Calculated properties

1. BaSrFeSbO₆ in F4̄3m, no. 216: PBEsol+DMFT highest long-lived on-site d-electron moment in the paramagnetic (PM) phase 4.690 μB, instantaneous d-shell moment (maximum over sites) 4.719 μB
2. Rb₃Y₃NpS₈ in R3̄m, no. 166, neptunium-237 Mössbauer spectra: r2SCAN+rVV10 Np isomer shift relative to NpAl₂ -5 mm/s
3. Hf₃TiO₈ in C2/m, no. 12, -2.4% biaxial strain in (001), no Poisson relaxation: DFT-PBEsol lowest Γ-point phonon frequency excluding acoustic modes (imaginary reported as negative) 63.40 cm⁻¹, mean electronic dielectric constant ε_∞ 5.473, zero-frequency electronic refractive index (directional average) 2.339
4. Sr₂CaSe₃ in P3̄m1, no. 164: r2SCAN+rVV10 m_h* (ab plane) 0.81 m₀, hole effective mass along the c axis 0.80 m₀
5. IrGaO₄ in I4₁md, no. 109, neutral Oᵢ center, 24-atom simulation cell: DFT-r2SCAN largest atomic shift in the host crystal 0.713 Å
6. Ba₂GaTiTe₅ in Cmc2₁, no. 36: r2SCAN+rVV10 absolute local spin moment on Ti including SOC 0.95 μB
7. B2 CoGa in Pm-3m: r2SCAN+SOC computed bandgap energy 0.00 eV
8. LiBa₃IrO₆ in C2/c, no. 15: r2SCAN shifted to the HSE06 gap computed absorption onset energy minus bandgap 0.04 eV, direct absorption onset at α = 10 μm⁻¹ 1.73 eV
9. LaCoAl₂ in Cmcm, no. 63: DFT-r2SCAN ε″ (interband, 0.5 eV) 45, ε″ (interband, 0.75 eV) 46, ε″ (interband, 1 eV) 31, ε″ (interband, 1.25 eV) 32, ε″ (interband, 1.5 eV) 23, ε″ (interband, 2 eV) 20
10. CsVP₂S₇ in C2, no. 5: DFT-r2SCAN Pugh's ratio B/G 1.65, longitudinal elastic wave velocity (v_l) 3.33 km s⁻¹, transverse sound velocity 1.93 km s⁻¹, average sound velocity 2.14 km s⁻¹, Θ_D 215 K, minimum phonon thermal conductivity 0.45 W/(m K)
11. Fm-3m TiN(100) on Ccce AuSn4(010), fit 3: r2SCAN+rVV10 work of separation 0.914 J m⁻², minimum atom–atom distance between film and substrate 2.28 Å, work function of TiN minus that of AuSn₄ -1.45 eV
12. Ag₅ZnAl₂ in Pbam, no. 55: DFT-r2SCAN Ag–Zn nearest-neighbor distance 2.66 Å, Ag–Al nearest-neighbor distance 2.74 Å
13. LaAuTe in P4/nmm, no. 129: r2SCAN+rVV10 V_zz at the La nucleus 0.85 ×10²¹ V/m², La-site field-gradient asymmetry parameter 0.00, La quadrupolar coupling magnitude 4.23 MHz, highest-frequency La NQR line 0.907 MHz, V_zz at the Te nucleus -1.58 ×10²¹ V/m², Te-site field-gradient asymmetry parameter 0.00
14. Ti₅Sb (010) in Cmmm, no. 65: DFT-r2SCAN (remark: on the Ti side of (010), next to Ti) E_a(CH₄* dissociation, r2SCAN) 0.67 eV, dissociative adsorption barrier of gas-phase CH₄ (r2SCAN) 0.576 eV, r²SCAN co-adsorption energy of adjacent CH₄ fragments -0.99 eV, r2SCAN saddle-point energy for CH₄ dissociation 0.58 eV
15. MgSiO3 in Pbca, neutral Mg vacancy, site 8c at 0.14 0.12 0.51, Mg-rich: DFT-r2SCAN defect formation energy without geometry optimisation 10.54 eV, change in net magnetic moment 2 μB
16. Li₃Ce₂AgSe₆ in C2/m, no. 12: r2SCAN shifted to the HSE06 gap computed absorption onset energy minus bandgap 0.16 eV, direct absorption onset at α = 10 μm⁻¹ 1.63 eV, direct optical absorption coefficient α at λ = 589 nm 24 per μm, photovoltaic efficiency limit of a 0.5 μm film from direct optical transitions 28.0 %
17. PbSnTe₂ (101̄4) in R3m, no. 160, Te-terminated, with Pb beneath and, on the other side, Te-terminated, with Sn beneath: r2SCAN+rVV10 surface energy γ̄ (mean of top and bottom surfaces) 0.47 J m⁻², average isotropic surface stress (positive = tensile) 0.5 N/m
18. Th₂HfTaON₅ (010) in Pc, no. 7: DFT-r2SCAN surface ionization potential 4.97 eV
19. LiUNpSe4 in Imma, 237Np Mössbauer spectrum: r2SCAN+rVV10 Np isomer shift relative to NpAl₂ 17 mm/s
20. VBO₄ in I4̄, no. 82: DFT-r2SCAN static dielectric constant 7.4
21. KNaLaNbO₅ in P4/nmm, no. 129, V(La) center: r2SCAN with HSE06 band edges unpaired electron count at charge +2 1, unpaired electron count at charge +1 2, unpaired electron count at charge 0 1, unpaired electron count at charge -1 0.00, unpaired electron count at charge -2 1, unpaired electron count at charge -3 0.00
22. C₈H₈BrNSe₂ in P2₁, no. 4: DD-RSH-CAM computed bandgap energy 3.01 eV
23. Mn₅Fe₂ in C2/c, no. 15: PET-OMat-S (machine-learned potential) volume per atom 10.6 Å³ per atom
24. Li₂Tm₃Ge₃ (100) in Cmcm, no. 63, Li₂Tm₃Ge₃-terminated, with Li₂Tm₃Ge₃ beneath: DFT-r2SCAN surface energy 1.49 J m⁻²